First-principles data

r2SCAN+rVV10 predicts that K3CeU2Te6 (potassium cerium uranium telluride) in C2/m has a Bader volume averaged over K sites of 22.4 Å^3, a Bader volume averaged over Ce sites of 23.1 Å^3, a Bader volume averaged over U sites of 24.7 Å^3 and a Bader volume averaged over Te sites of 51.2 Å^3.

r2SCAN+rVV10 predicts that Ti2IrSe6 (titanium iridium selenide) in C2/m has a Bader volume averaged over Ti sites of 9.4 Å^3, a Bader volume averaged over Ir sites of 16.9 Å^3 and a Bader volume averaged over Se sites of 26.6 Å^3.

r2SCAN gives the La-Ni-Cu compound LaNi3Cu in Imma a Bader volume averaged over La sites of 21.5 Å^3, a Bader volume averaged over Ni sites of 14.5 Å^3 and a Bader volume averaged over Cu sites of 15.3 Å^3.

r2SCAN predicts that CmCl3 in P63/m has a Bader basin volume averaged over Cm sites of 18.2 Å^3 and a Bader volume averaged over Cl sites of 26.3 Å^3.

r2SCAN gives Mg2NiAs2 (magnesium nickel arsenide) in P63/mmc a Bader volume averaged over Mg sites of 5.9 Å^3, a Bader volume averaged over Ni sites of 15.3 Å^3 and a Bader volume averaged over As sites of 29.1 Å^3.

r2SCAN+U gives double perovskite Ca2FeOsO6 a Bader volume averaged over Ca sites of 11.2 Å^3, a Bader volume averaged over Fe sites of 7.5 Å^3, a Bader volume averaged over Os sites of 10.5 Å^3 and a Bader volume averaged over O sites of 12.2 Å^3.

r2SCAN+rVV10 predicts that Cu2MgTe3 in P21/m has a Bader volume averaged over Cu sites of 14.5 Å^3, a Bader volume averaged over Mg sites of 6.2 Å^3 and a Bader volume averaged over Te sites of 37.7 Å^3.

r2SCAN gives SrPaNbO6 (strontium protactinium niobium oxide) in P-31c a Bader volume averaged over Sr sites of 18.1 Å^3, a Bader volume averaged over Pa sites of 16.3 Å^3, a Bader volume averaged over Nb sites of 9.1 Å^3 and a Bader volume averaged over O sites of 16.3 Å^3.